| Crystal | Space group | Case | Functional | Remark | Result |
|---|---|---|---|---|---|
| stannite Ag₂CdGeSe₄ | - | hole transport | r2SCAN+SOC | The undoped crystal's own electrons and holes change the coefficient by 10 μV/K or more up to 10¹⁹ per cm³ at 600 K and up to 10²⁰ at 900 K, and the second set's often at heavier doping and lower temperature too. Those values, of which some even have their sign reversed, hang on the gap, and on giving electrons and holes the same relaxation time. r2SCAN usually makes a gap too narrow. HSE06 gives these bands a gap of 0.81 eV | thermoelectric power (TEP) at 300 K with doping of 1e+18 per cubic centimetre 481 uV/K; thermoelectric power (TEP) at 300 K with doping of 1e+19 per cubic centimetre 305 uV/K; thermoelectric power (TEP) at 300 K with doping of 1e+20 per cubic centimetre 162 uV/K; thermoelectric power (TEP) at 300 K with doping of 1e+21 per cubic centimetre 75 uV/K |
| Y2AlF9 | P-3m1 | electrons | HSE06+SOC | - | thermoelectric power (TEP) at 300 K with doping of 1e+18 per cubic centimetre -436 uV/K; thermoelectric power (TEP) at 300 K with doping of 1e+19 per cubic centimetre -243 uV/K; thermoelectric power (TEP) at 300 K with doping of 1e+20 per cubic centimetre -85 uV/K |
| CaTi2SnO6 | Amm2 | holes | r2SCAN+SOC | - | thermoelectric power (TEP) at 300 K with doping of 1e+18 per cubic centimetre 573 uV/K; thermoelectric power (TEP) at 300 K with doping of 1e+19 per cubic centimetre 376 uV/K; thermoelectric power (TEP) at 300 K with doping of 1e+20 per cubic centimetre 183 uV/K; thermoelectric power (TEP) at 300 K with doping of 1e+21 per cubic centimetre 47 uV/K |
| TaAs (tantalum arsenide) | I4₁md | hole transport | HSE06+SOC | - | thermoelectric power (TEP) at 300 K with doping of 1e+18 per cubic centimetre 14 uV/K; thermoelectric power (TEP) at 300 K with doping of 1e+19 per cubic centimetre 31 uV/K; thermoelectric power (TEP) at 300 K with doping of 1e+20 per cubic centimetre 68 uV/K; thermoelectric power (TEP) at 300 K with doping of 1e+21 per cubic centimetre 25 uV/K |
| orthorhombic CaHfO₃ | Pnma | electrons in the conduction band | HSE06+SOC | - | thermoelectric power (TEP) at 300 K with doping of 1e+18 per cubic centimetre -482 uV/K; thermoelectric power (TEP) at 300 K with doping of 1e+19 per cubic centimetre -289 uV/K; thermoelectric power (TEP) at 300 K with doping of 1e+20 per cubic centimetre -132 uV/K; thermoelectric power (TEP) at 300 K with doping of 1e+21 per cubic centimetre -59 uV/K |
| MgZr₄O₉ (magnesium zirconium oxide) | C2/m | electrons in the conduction band | HSE06+SOC | - | thermoelectric power (TEP) at 300 K with doping of 1e+18 per cubic centimetre -600 uV/K; thermoelectric power (TEP) at 300 K with doping of 1e+19 per cubic centimetre -402 uV/K; thermoelectric power (TEP) at 300 K with doping of 1e+20 per cubic centimetre -210 uV/K; thermoelectric power (TEP) at 300 K with doping of 1e+21 per cubic centimetre -44 uV/K |
| TiBe | Pm-3m | holes | r2SCAN+SOC | The undoped crystal's own electrons and holes change the coefficient by 10 μV/K or more up to 10²¹ per cm³ at 300 K, up to 10²¹ at 600 K and up to 10²¹ at 900 K, and the second set's often at heavier doping and lower temperature too. Those values hang on the overlap, and on giving electrons and holes the same relaxation time. HSE06 gives these bands no gap | thermoelectric power (TEP) at 300 K with doping of 1e+18 per cubic centimetre 24 uV/K; thermoelectric power (TEP) at 300 K with doping of 1e+19 per cubic centimetre 24 uV/K; thermoelectric power (TEP) at 300 K with doping of 1e+20 per cubic centimetre 24 uV/K; thermoelectric power (TEP) at 300 K with doping of 1e+21 per cubic centimetre 21 uV/K |
| Ag2TiF6 | P42/mnm | holes | r2SCAN+SOC | The holes are so heavy that they may hop rather than move in bands, which the calculation assumes | thermoelectric power (TEP) at 300 K with doping of 1e+18 per cubic centimetre 796 uV/K; thermoelectric power (TEP) at 300 K with doping of 1e+19 per cubic centimetre 597 uV/K; thermoelectric power (TEP) at 300 K with doping of 1e+20 per cubic centimetre 399 uV/K; thermoelectric power (TEP) at 300 K with doping of 1e+21 per cubic centimetre 204 uV/K |
| La₂AgGaS₅ (lanthanum silver gallium sulfide) | Cmc2₁ | hole transport | HSE06+SOC | - | thermoelectric power (TEP) at 300 K with doping of 1e+18 per cubic centimetre 676 uV/K; thermoelectric power (TEP) at 300 K with doping of 1e+19 per cubic centimetre 478 uV/K; thermoelectric power (TEP) at 300 K with doping of 1e+20 per cubic centimetre 284 uV/K; thermoelectric power (TEP) at 300 K with doping of 1e+21 per cubic centimetre 113 uV/K |
| BiAlF₆ (bismuth aluminum fluoride) | R3̄ | electrons in the conduction band | r2SCAN+SOC | The electrons are so heavy that they may hop rather than move in bands, which the calculation assumes | thermoelectric power (TEP) at 300 K with doping of 1e+18 per cubic centimetre -781 uV/K; thermoelectric power (TEP) at 300 K with doping of 1e+19 per cubic centimetre -583 uV/K; thermoelectric power (TEP) at 300 K with doping of 1e+20 per cubic centimetre -385 uV/K; thermoelectric power (TEP) at 300 K with doping of 1e+21 per cubic centimetre -191 uV/K |
| BaSe₂ (barium selenide) | C2/c | electrons in the conduction band | r2SCAN+SOC | The undoped crystal's own electrons and holes change the coefficient by 10 μV/K or more up to 10¹⁸ per cm³ at 900 K, and the second set's often at heavier doping and lower temperature too. Those values hang on the gap, and on giving electrons and holes the same relaxation time. r2SCAN usually makes a gap too narrow. HSE06 gives these bands a gap of 1.58 eV | thermoelectric power (TEP) at 300 K with doping of 1e+18 per cubic centimetre -611 uV/K; thermoelectric power (TEP) at 300 K with doping of 1e+19 per cubic centimetre -422 uV/K; thermoelectric power (TEP) at 300 K with doping of 1e+20 per cubic centimetre -254 uV/K; thermoelectric power (TEP) at 300 K with doping of 1e+21 per cubic centimetre -79 uV/K |
| Li₂In₂GeS₆ | Cc | hole transport | HSE06+SOC | - | thermoelectric power (TEP) at 300 K with doping of 1e+18 per cubic centimetre 545 uV/K; thermoelectric power (TEP) at 300 K with doping of 1e+19 per cubic centimetre 351 uV/K; thermoelectric power (TEP) at 300 K with doping of 1e+20 per cubic centimetre 184 uV/K; thermoelectric power (TEP) at 300 K with doping of 1e+21 per cubic centimetre 75 uV/K |
| C10H14B2CdCl4N2O4 | P-1 | electrons | r2SCAN+SOC | The electrons are so heavy that they may hop rather than move in bands, which the calculation assumes | thermoelectric power (TEP) at 300 K with doping of 1e+18 per cubic centimetre -635 uV/K; thermoelectric power (TEP) at 300 K with doping of 1e+19 per cubic centimetre -437 uV/K; thermoelectric power (TEP) at 300 K with doping of 1e+20 per cubic centimetre -240 uV/K; thermoelectric power (TEP) at 300 K with doping of 1e+21 per cubic centimetre -69 uV/K |
| InAsSe | Pnma | holes | HSE06+SOC | - | thermoelectric power (TEP) at 300 K with doping of 1e+18 per cubic centimetre 513 uV/K; thermoelectric power (TEP) at 300 K with doping of 1e+19 per cubic centimetre 319 uV/K; thermoelectric power (TEP) at 300 K with doping of 1e+20 per cubic centimetre 157 uV/K; thermoelectric power (TEP) at 300 K with doping of 1e+21 per cubic centimetre 48 uV/K |
| BaMgPF | P4/nmm | holes | HSE06+SOC | - | thermoelectric power (TEP) at 300 K with doping of 1e+18 per cubic centimetre 632 uV/K; thermoelectric power (TEP) at 300 K with doping of 1e+19 per cubic centimetre 435 uV/K; thermoelectric power (TEP) at 300 K with doping of 1e+20 per cubic centimetre 246 uV/K; thermoelectric power (TEP) at 300 K with doping of 1e+21 per cubic centimetre 78 uV/K |
| Au₂S (gold sulfide) | Pn3̄m | electrons in the conduction band | HSE06+SOC | - | thermoelectric power (TEP) at 300 K with doping of 1e+18 per cubic centimetre -379 uV/K; thermoelectric power (TEP) at 300 K with doping of 1e+19 per cubic centimetre -193 uV/K; thermoelectric power (TEP) at 300 K with doping of 1e+20 per cubic centimetre -63 uV/K |
| Ba2SrBN3 | P4/mmm | holes | r2SCAN+SOC | The undoped crystal's own electrons and holes change the coefficient by 10 μV/K or more up to 10¹⁸ per cm³ at 900 K, and the second set's often at heavier doping and lower temperature too. Those values hang on the gap, and on giving electrons and holes the same relaxation time. r2SCAN usually makes a gap too narrow | thermoelectric power (TEP) at 300 K with doping of 1e+18 per cubic centimetre 584 uV/K; thermoelectric power (TEP) at 300 K with doping of 1e+19 per cubic centimetre 388 uV/K; thermoelectric power (TEP) at 300 K with doping of 1e+20 per cubic centimetre 213 uV/K; thermoelectric power (TEP) at 300 K with doping of 1e+21 per cubic centimetre 116 uV/K |
| BiSb₃Te₆ | Cm | hole transport | r2SCAN+SOC | The undoped crystal's own electrons and holes change the coefficient by 10 μV/K or more up to 10¹⁸ per cm³ at 300 K, up to 10¹⁹ at 600 K and up to 10²⁰ at 900 K, and the second set's often at heavier doping and lower temperature too. Those values hang on the gap, and on giving electrons and holes the same relaxation time. r2SCAN usually makes a gap too narrow. HSE06 gives these bands a gap of 0.12 eV | thermoelectric power (TEP) at 300 K with doping of 1e+18 per cubic centimetre 192 uV/K; thermoelectric power (TEP) at 300 K with doping of 1e+19 per cubic centimetre 262 uV/K; thermoelectric power (TEP) at 300 K with doping of 1e+20 per cubic centimetre 116 uV/K; thermoelectric power (TEP) at 300 K with doping of 1e+21 per cubic centimetre 21 uV/K |
| Ag2CuSbS4 | I-42m | holes | r2SCAN+SOC | The undoped crystal's own electrons and holes change the coefficient by 10 μV/K or more up to 10¹⁹ per cm³ at 300 K, up to 10²⁰ at 600 K and up to 10²⁰ at 900 K, and the second set's often at heavier doping and lower temperature too. Those values, of which some even have their sign reversed, hang on the gap, and on giving electrons and holes the same relaxation time. r2SCAN usually makes a gap too narrow. HSE06 gives these bands a gap of 0.68 eV | thermoelectric power (TEP) at 300 K with doping of 1e+18 per cubic centimetre -23 uV/K; thermoelectric power (TEP) at 300 K with doping of 1e+19 per cubic centimetre 223 uV/K; thermoelectric power (TEP) at 300 K with doping of 1e+20 per cubic centimetre 168 uV/K; thermoelectric power (TEP) at 300 K with doping of 1e+21 per cubic centimetre 74 uV/K |
| KAl₂(PO₄)₂F·4H₂O | Pba2 | electrons in the conduction band | r2SCAN+SOC | - | thermoelectric power (TEP) at 300 K with doping of 1e+18 per cubic centimetre -417 uV/K; thermoelectric power (TEP) at 300 K with doping of 1e+19 per cubic centimetre -225 uV/K; thermoelectric power (TEP) at 300 K with doping of 1e+20 per cubic centimetre -74 uV/K |
| Cu₂In₂SiS₆ | Cc | hole transport | r2SCAN+SOC | The undoped crystal's own electrons and holes change the coefficient by 10 μV/K or more up to 10¹⁸ per cm³ at 600 K and up to 10¹⁹ at 900 K, and the second set's often at heavier doping and lower temperature too. Those values, of which some even have their sign reversed, hang on the gap, and on giving electrons and holes the same relaxation time. r2SCAN usually makes a gap too narrow. HSE06 gives these bands a gap of 1.69 eV | thermoelectric power (TEP) at 300 K with doping of 1e+18 per cubic centimetre 605 uV/K; thermoelectric power (TEP) at 300 K with doping of 1e+19 per cubic centimetre 409 uV/K; thermoelectric power (TEP) at 300 K with doping of 1e+20 per cubic centimetre 229 uV/K; thermoelectric power (TEP) at 300 K with doping of 1e+21 per cubic centimetre 100 uV/K |
| SrSe₂O₅ | P1̄ | electrons in the conduction band | HSE06+SOC | - | thermoelectric power (TEP) at 300 K with doping of 1e+18 per cubic centimetre -632 uV/K; thermoelectric power (TEP) at 300 K with doping of 1e+19 per cubic centimetre -434 uV/K; thermoelectric power (TEP) at 300 K with doping of 1e+20 per cubic centimetre -238 uV/K; thermoelectric power (TEP) at 300 K with doping of 1e+21 per cubic centimetre -61 uV/K |
| Mg2Rh5GeB2 | P4/mbm | holes | r2SCAN+SOC | The undoped crystal's own electrons and holes change the coefficient by 10 μV/K or more up to 10²⁰ per cm³ at 300 K, up to 10²⁰ at 600 K and up to 10²¹ at 900 K, and the second set's often at heavier doping and lower temperature too. Those values hang on the overlap, and on giving electrons and holes the same relaxation time. r2SCAN can close a real gap | thermoelectric power (TEP) at 300 K with doping of 1e+18 per cubic centimetre 22 uV/K; thermoelectric power (TEP) at 300 K with doping of 1e+19 per cubic centimetre 22 uV/K; thermoelectric power (TEP) at 300 K with doping of 1e+20 per cubic centimetre 22 uV/K; thermoelectric power (TEP) at 300 K with doping of 1e+21 per cubic centimetre 16 uV/K |
| chalcopyrite LiInSe2 | I-42d | electrons | r2SCAN+SOC | - | thermoelectric power (TEP) at 300 K with doping of 1e+18 per cubic centimetre -317 uV/K; thermoelectric power (TEP) at 300 K with doping of 1e+19 per cubic centimetre -139 uV/K; thermoelectric power (TEP) at 300 K with doping of 1e+20 per cubic centimetre -39 uV/K |
| Se₂S | C2 | hole transport | HSE06+SOC | - | thermoelectric power (TEP) at 300 K with doping of 1e+18 per cubic centimetre 598 uV/K; thermoelectric power (TEP) at 300 K with doping of 1e+19 per cubic centimetre 400 uV/K; thermoelectric power (TEP) at 300 K with doping of 1e+20 per cubic centimetre 206 uV/K; thermoelectric power (TEP) at 300 K with doping of 1e+21 per cubic centimetre 57 uV/K |
| YCo(CN)₆ | P6₃/mmc | electrons in the conduction band | r2SCAN+SOC | - | thermoelectric power (TEP) at 300 K with doping of 1e+18 per cubic centimetre -533 uV/K; thermoelectric power (TEP) at 300 K with doping of 1e+19 per cubic centimetre -336 uV/K; thermoelectric power (TEP) at 300 K with doping of 1e+20 per cubic centimetre -154 uV/K |
| skutterudite IrAs₃ | - | hole transport | r2SCAN+SOC | The undoped crystal's own electrons and holes change the coefficient by 10 μV/K or more up to 10¹⁸ per cm³ at 600 K and up to 10¹⁸ at 900 K, and the second set's often at heavier doping and lower temperature too. Those values hang on the gap, and on giving electrons and holes the same relaxation time. r2SCAN usually makes a gap too narrow. HSE06 gives these bands a gap of 0.78 eV | thermoelectric power (TEP) at 300 K with doping of 1e+18 per cubic centimetre 170 uV/K; thermoelectric power (TEP) at 300 K with doping of 1e+19 per cubic centimetre 59 uV/K |
| Sb2O2(SO4) | P21212 | electrons | HSE06+SOC | - | thermoelectric power (TEP) at 300 K with doping of 1e+18 per cubic centimetre -582 uV/K; thermoelectric power (TEP) at 300 K with doping of 1e+19 per cubic centimetre -386 uV/K; thermoelectric power (TEP) at 300 K with doping of 1e+20 per cubic centimetre -203 uV/K; thermoelectric power (TEP) at 300 K with doping of 1e+21 per cubic centimetre -86 uV/K |
| Hf₂O(PO₄)₂ | Cmce | electrons in the conduction band | HSE06+SOC | - | thermoelectric power (TEP) at 300 K with doping of 1e+18 per cubic centimetre -685 uV/K; thermoelectric power (TEP) at 300 K with doping of 1e+19 per cubic centimetre -487 uV/K; thermoelectric power (TEP) at 300 K with doping of 1e+20 per cubic centimetre -289 uV/K; thermoelectric power (TEP) at 300 K with doping of 1e+21 per cubic centimetre -99 uV/K |
| GaS (gallium sulfide) | P6̄m2 | electrons in the conduction band | HSE06+SOC | - | thermoelectric power (TEP) at 300 K with doping of 1e+18 per cubic centimetre -605 uV/K; thermoelectric power (TEP) at 300 K with doping of 1e+19 per cubic centimetre -407 uV/K; thermoelectric power (TEP) at 300 K with doping of 1e+20 per cubic centimetre -209 uV/K; thermoelectric power (TEP) at 300 K with doping of 1e+21 per cubic centimetre -48 uV/K |
| rutile TiO₂ | P4₂/mnm | electrons in the conduction band | HSE06+SOC | - | thermoelectric power (TEP) at 300 K with doping of 1e+18 per cubic centimetre -710 uV/K; thermoelectric power (TEP) at 300 K with doping of 1e+19 per cubic centimetre -512 uV/K; thermoelectric power (TEP) at 300 K with doping of 1e+20 per cubic centimetre -319 uV/K; thermoelectric power (TEP) at 300 K with doping of 1e+21 per cubic centimetre -147 uV/K |
| Ta₄Co₅As₅ (tantalum cobalt arsenide) | I4̄ | electrons in the conduction band | r2SCAN+SOC | The undoped crystal's own electrons and holes change the coefficient by 10 μV/K or more up to 10¹⁸ per cm³ at 900 K, and the second set's often at heavier doping and lower temperature too. Those values hang on the gap, and on giving electrons and holes the same relaxation time. r2SCAN usually makes a gap too narrow. HSE06 gives these bands a gap of 1.81 eV | thermoelectric power (TEP) at 300 K with doping of 1e+18 per cubic centimetre -707 uV/K; thermoelectric power (TEP) at 300 K with doping of 1e+19 per cubic centimetre -509 uV/K; thermoelectric power (TEP) at 300 K with doping of 1e+20 per cubic centimetre -311 uV/K; thermoelectric power (TEP) at 300 K with doping of 1e+21 per cubic centimetre -125 uV/K |